| crystal | symmetry | theory | resistivity–mean free path product along the worst axis [×10⁻¹⁶ Ω m²] |
|---|---|---|---|
| SrNi2SnSb | P4/nmm | r2SCAN meta-GGA | 17.4 |
| stage-1 KC8 | - | r2SCAN meta-GGA | 182 |
| tetragonal W2RuB2 | #128 | r2SCAN meta-GGA | 33.7 |
| Ca2PdGa6 | P-3m1 | r2SCAN meta-GGA | 14.0 |
| tetragonal Sr2Mg3InSn4 | #115 | r2SCAN meta-GGA | 796 |
| orthorhombic Y5Ge2Sb2 | #64 | r2SCAN+rVV10 | 42.4 |
| SrSbAs | P21/m | r2SCAN+rVV10 | 130 |
| hexagonal FrIrO3 | #194 | r2SCAN meta-GGA | 839 |
| tetragonal Ti3Ru2Zn | #123 | r2SCAN meta-GGA | 36.1 |
| orthorhombic Mg3NiCu2 | #65 | r2SCAN meta-GGA | 9.28 |
| ζ-V4C3 | - | r2SCAN meta-GGA | 24.2 |
| tetragonal AgSn3Se4 | #139 | r2SCAN+rVV10 | 24.8 |